Calculated properties

With DFT-LDA, we obtain for CsAlTe2 in C2/c a unit cell volume (Z = 4) of 604.7 Å³.

With DFT (r2SCAN), we obtain for Mn1 Pt1 Sn1 in P42/mmc a unit cell volume of 121.9 Å³, a number of atoms in the cell of 6 and a volume per atom of 20.32 Å³.